Within r²SCAN+U shifted to the HSE06 gap, CsFeAsF₆ [C2] is found to have a refractive index in the long-wavelength limit of 1.53, an electronic dielectric constant of 2.34, an index of refraction n for 589 nm light of 1.55, an optical birefringence (λ → ∞) of 0.073, a Δn at 589 nm of 0.079 and an Abbe number of 43.